DFT results

LaPt4Al3 (R-3m) by PET-OMat-S (machine-learned potential) => unit cell volume (hexagonal axes, Z = 3) 431.1 Å³
Ti5C2N3 (P-6m2) by OFR2 => unit cell volume (10 atoms) 100.7 Å³, volume per atom 10.07 Å³